Simulation summary

With r2SCAN+rVV10, we obtain for Fr2NaCmI6 [#225] a highest NQR transition frequency for I of 58.5 MHz.
With r²SCAN, we obtain for Ni6Zn2CN [P4/mmm] a highest NQR transition frequency for N of 0.163 MHz.